We ran DFT (r2SCAN) on Ca4GeBi (C2/c) and found that its distance to the convex hull is 98 meV atom⁻¹, its atomization energy per atom is 3.15 eV atom⁻¹, its Fermi-level density of states is 0.22 per eV per atom, its band value of the electronic specific heat coefficient is 3.12 mJ/(mol K²), its mass density is 3.78 g/cm3 and its formation energy E_f calculated with spin–orbit coupling (SOC) is -0.718 eV atom⁻¹.

When Ba₂NiPtO₆ (Fm3̄m) is calculated with r²SCAN+U, the distance to the convex hull is 64 meV atom⁻¹, the Fermi-level density of states is 0.37 per eV per atom, the band value of the electronic specific heat coefficient is 8.7 mJ/(mol K²), the mass density is 7.90 g/cm3 and the formation energy E_f calculated with spin–orbit coupling (SOC) is -1.805 eV atom⁻¹.

When Sr3Ni4Ge4 (Immm) is calculated with DFT (r2SCAN), the distance to the convex hull is 58 meV atom⁻¹, the atomization energy per atom is 4.07 eV atom⁻¹, the Fermi-level density of states is 0.55 per eV per atom, the band value of the electronic specific heat coefficient is 14.4 mJ/(mol K²) and the mass density is 6.02 g/cm3.

When Zr₃NiAs₂ (Pnma) is calculated with DFT (r2SCAN), the distance to the convex hull is 19 meV atom⁻¹, the atomization energy per atom is 5.62 eV atom⁻¹, the Fermi-level density of states is 0.53 per eV per atom, the band value of the electronic specific heat coefficient is 7.50 mJ/(mol K²) and the mass density is 7.43 g/cm3.

When La₂MgPd₃Ga₄ (P4̄m2) is calculated with DFT (r2SCAN), the distance to the convex hull is 61 meV atom⁻¹, the atomization energy per atom is 4.09 eV atom⁻¹, the Fermi-level density of states is 0.61 per eV per atom, the band value of the electronic specific heat coefficient is 14.5 mJ/(mol K²) and the mass density is 7.37 g/cm3.

We ran DFT (r2SCAN) on Zr5Mn4Rh (P4/mmm) and found that its distance to the convex hull is 106 meV atom⁻¹, its atomization energy per atom is 4.85 eV atom⁻¹, its Fermi-level density of states is 0.92 per eV per atom, its band value of the electronic specific heat coefficient is 21.6 mJ/(mol K²) and its mass density is 6.93 g/cm3.

When TiTaB (Cmcm) is calculated with DFT (r2SCAN), the distance to the convex hull is 67 meV atom⁻¹, the atomization energy per atom is 6.82 eV atom⁻¹, the Fermi-level density of states is 0.48 per eV per atom, the band value of the electronic specific heat coefficient is 3.39 mJ/(mol K²), the mass density is 9.98 g/cm3 and the formation energy E_f calculated with spin–orbit coupling (SOC) is -0.546 eV atom⁻¹.

We ran DFT (r2SCAN) on BaRuAl₄ (Pmma) and found that its distance to the convex hull is 99 meV atom⁻¹, its atomization energy per atom is 4.22 eV atom⁻¹, its Fermi-level density of states is 0.54 per eV per atom, its band value of the electronic specific heat coefficient is 7.56 mJ/(mol K²) and its mass density is 4.39 g/cm3.

When Nb2Pd6Pt (C2/m) is calculated with DFT (r2SCAN), the distance to the convex hull is 56 meV atom⁻¹, the atomization energy per atom is 5.20 eV atom⁻¹, the Fermi-level density of states is 0.54 per eV per atom, the band value of the electronic specific heat coefficient is 11.52 mJ/(mol K²), the mass density is 12.21 g/cm3 and the formation energy E_f calculated with spin–orbit coupling (SOC) is -0.407 eV atom⁻¹.

When Bi3O5 (C2/m) is calculated with DFT (r2SCAN), the distance to the convex hull is 70 meV atom⁻¹, the atomization energy per atom is 3.78 eV atom⁻¹, the Fermi-level density of states is 0.09 per eV per atom, the band value of the electronic specific heat coefficient is 1.76 mJ/(mol K²), the mass density is 9.05 g/cm3 and the formation energy E_f calculated with spin–orbit coupling (SOC) is -0.982 eV atom⁻¹.

We ran DFT (r2SCAN) on Au₆ZnBi (P4/mmm) and found that its distance to the convex hull is 95 meV atom⁻¹, its atomization energy per atom is 3.02 eV atom⁻¹, its Fermi-level density of states is 0.39 per eV per atom, its band value of the electronic specific heat coefficient is 7.36 mJ/(mol K²), its mass density is 16.21 g/cm3 and its formation energy E_f calculated with spin–orbit coupling (SOC) is 0.042 eV atom⁻¹.

We ran DFT (r2SCAN) on ScTiCoRu (F4̄3m) and found that its distance to the convex hull is 48 meV atom⁻¹, its atomization energy per atom is 5.45 eV atom⁻¹, its Fermi-level density of states is 0.33 per eV per atom, its band value of the electronic specific heat coefficient is 3.08 mJ/(mol K²) and its mass density is 7.10 g/cm3.

We ran DFT (r2SCAN) on La₅ZnSn₃ (P6₃/mcm) and found that its distance to the convex hull is 38 meV atom⁻¹, its atomization energy per atom is 4.19 eV atom⁻¹, its Fermi-level density of states is 0.73 per eV per atom, its band value of the electronic specific heat coefficient is 15.57 mJ/(mol K²), its mass density is 6.52 g/cm3 and its formation energy E_f calculated with spin–orbit coupling (SOC) is -0.764 eV atom⁻¹.

When Pd5Al3 (Pbam) is measured, the density is 9.073 g/cm³ (X-ray). When Pd5Al3 (Pbam) is calculated with DFT (r2SCAN), the distance to the convex hull is 0.0 meV atom⁻¹, the atomization energy per atom is 4.76 eV atom⁻¹, the Fermi-level density of states is 0.35 per eV per atom, the band value of the electronic specific heat coefficient is 6.64 mJ/(mol K²) and the mass density is 8.91 g/cm3.

We ran DFT (r2SCAN) on Zr8Te2S (C2/m) and found that its distance to the convex hull is 40 meV atom⁻¹, its atomization energy per atom is 5.54 eV atom⁻¹, its Fermi-level density of states is 0.62 per eV per atom, its band value of the electronic specific heat coefficient is 16.2 mJ/(mol K²), its mass density is 6.91 g/cm3 and its formation energy E_f calculated with spin–orbit coupling (SOC) is -0.717 eV atom⁻¹.

We ran DFT (r2SCAN) on BaMnRhAs₂ (I4̄m2) and found that its distance to the convex hull is 79 meV atom⁻¹, its atomization energy per atom is 4.18 eV atom⁻¹, its Fermi-level density of states is 0.46 per eV per atom, its band value of the electronic specific heat coefficient is 5.45 mJ/(mol K²) and its mass density is 6.78 g/cm3.

We ran DFT (r2SCAN) on Mg5Pd4Au (P4/mmm) and found that its distance to the convex hull is 2 meV atom⁻¹, its atomization energy per atom is 3.53 eV atom⁻¹, its Fermi-level density of states is 0.35 per eV per atom, its band value of the electronic specific heat coefficient is 8.4 mJ/(mol K²), its mass density is 7.69 g/cm3 and its formation energy E_f calculated with spin–orbit coupling (SOC) is -0.694 eV atom⁻¹.

When Cu2NiTe4 (Imma) is calculated with DFT (r2SCAN), the distance to the convex hull is 65 meV atom⁻¹, the atomization energy per atom is 3.16 eV atom⁻¹, the Fermi-level density of states is 0.64 per eV per atom, the band value of the electronic specific heat coefficient is 10.57 mJ/(mol K²), the mass density is 7.10 g/cm3 and the formation energy E_f calculated with spin–orbit coupling (SOC) is -0.085 eV atom⁻¹.

We ran DFT (r2SCAN) on TaFe3 (R3m) and found that its distance to the convex hull is 1 meV atom⁻¹, its atomization energy per atom is 5.55 eV atom⁻¹, its Fermi-level density of states is 0.71 per eV per atom, its band value of the electronic specific heat coefficient is 6.68 mJ/(mol K²), its mass density is 11.03 g/cm3 and its formation energy E_f calculated with spin–orbit coupling (SOC) is -0.065 eV atom⁻¹.

When NbFePd₆ (P4/mmm) is calculated with DFT (r2SCAN), the distance to the convex hull is 0.0 meV atom⁻¹, the atomization energy per atom is 4.77 eV atom⁻¹, the Fermi-level density of states is 0.32 per eV per atom, the band value of the electronic specific heat coefficient is 6.08 mJ/(mol K²) and the mass density is 11 g/cm3.

When BaSrNiRh (R3m) is calculated with r²SCAN+rVV10, the distance to the convex hull is 7 meV atom⁻¹, the atomization energy per atom is 3.87 eV atom⁻¹, the Fermi-level density of states is 0.59 per eV per atom, the band value of the electronic specific heat coefficient is 5.52 mJ/(mol K²) and the mass density is 5.10 g/cm3.

We ran DFT (r2SCAN) on Sc₃MgAl₂ (P4/mmm) and found that its distance to the convex hull is 30 meV atom⁻¹, its atomization energy per atom is 3.84 eV atom⁻¹, its Fermi-level density of states is 0.59 per eV per atom, its band value of the electronic specific heat coefficient is 8.34 mJ/(mol K²) and its mass density is 2.89 g/cm3.

We ran DFT (r2SCAN) on ScZr₂TiCo₂ (Ibam) and found that its distance to the convex hull is 157 meV atom⁻¹, its atomization energy per atom is 5.03 eV atom⁻¹, its Fermi-level density of states is 0.92 per eV per atom, its band value of the electronic specific heat coefficient is 13.08 mJ/(mol K²) and its mass density is 6.15 g/cm3.

We ran DFT (r2SCAN) on FeNiRh₂ (P4/mmm) and found that its distance to the convex hull is 36 meV atom⁻¹, its atomization energy per atom is 5.14 eV atom⁻¹, its Fermi-level density of states is 0.95 per eV per atom, its band value of the electronic specific heat coefficient is 8.92 mJ/(mol K²) and its mass density is 10.41 g/cm3.

We ran DFT (r2SCAN) on Ca5Au2Ge2 (Cmce) and found that its distance to the convex hull is 57 meV atom⁻¹, its atomization energy per atom is 3.51 eV atom⁻¹, its Fermi-level density of states is 0.49 per eV per atom, its band value of the electronic specific heat coefficient is 10.44 mJ/(mol K²), its mass density is 5.21 g/cm3 and its formation energy E_f calculated with spin–orbit coupling (SOC) is -0.734 eV atom⁻¹.

When BaCaMg₆ (Amm2) is calculated with DFT (r2SCAN), the distance to the convex hull is 118 meV atom⁻¹, the atomization energy per atom is 1.78 eV atom⁻¹, the Fermi-level density of states is 0.61 per eV per atom, the band value of the electronic specific heat coefficient is 11.44 mJ/(mol K²) and the mass density is 2.24 g/cm3.

When CaIr₂Ga₃ (Cmcm) is calculated with DFT (r2SCAN), the distance to the convex hull is 11 meV atom⁻¹, the atomization energy per atom is 4.77 eV atom⁻¹, the Fermi-level density of states is 0.42 per eV per atom, the band value of the electronic specific heat coefficient is 5.94 mJ/(mol K²), the mass density is 9.81 g/cm3 and the formation energy E_f calculated with spin–orbit coupling (SOC) is -0.611 eV atom⁻¹.

When Na4Mn3USe8 (R-3m) is calculated with DFT (r2SCAN), the distance to the convex hull is 19 meV atom⁻¹, the atomization energy per atom is 3.68 eV atom⁻¹, the Fermi-level density of states is 0.14 per eV per atom, the band value of the electronic specific heat coefficient is 5.4 mJ/(mol K²), the mass density is 5.08 g/cm3 and the formation energy E_f calculated with spin–orbit coupling (SOC) is -1.208 eV atom⁻¹.

We ran DFT (r2SCAN) on LaMgGa₂ (Pnma) and found that its distance to the convex hull is 29 meV atom⁻¹, its atomization energy per atom is 3.44 eV atom⁻¹, its Fermi-level density of states is 0.43 per eV per atom, its band value of the electronic specific heat coefficient is 4.04 mJ/(mol K²) and its mass density is 5.32 g/cm3.

We ran DFT (r2SCAN) on Ca₃Mg₄Zn₄ (Immm) and found that its distance to the convex hull is 44 meV atom⁻¹, its atomization energy per atom is 1.90 eV atom⁻¹, its Fermi-level density of states is 0.61 per eV per atom, its band value of the electronic specific heat coefficient is 15.7 mJ/(mol K²) and its mass density is 3.06 g/cm3.

When YCuGa (P6₃/mmc) is calculated with DFT (r2SCAN), the distance to the convex hull is 21 meV atom⁻¹, the atomization energy per atom is 4.18 eV atom⁻¹, the Fermi-level density of states is 0.52 per eV per atom, the band value of the electronic specific heat coefficient is 3.66 mJ/(mol K²) and the mass density is 6.43 g/cm3.

When Ca₄Cu₅Ge₃ (Cm) is calculated with DFT (r2SCAN), the distance to the convex hull is 46 meV atom⁻¹, the atomization energy per atom is 3.68 eV atom⁻¹, the Fermi-level density of states is 0.25 per eV per atom, the band value of the electronic specific heat coefficient is 7.1 mJ/(mol K²) and the mass density is 5.11 g/cm3.